| Crystal | Symmetry | Functional | Average net Bader charge per Ti atom [e] | Average net Bader charge per V atom [e] | Average net Bader charge per Al atom [e] |
|---|---|---|---|---|---|
| TiVAl2 | P4/mmm | r2SCAN | 0.89 | 0.09 | -0.49 |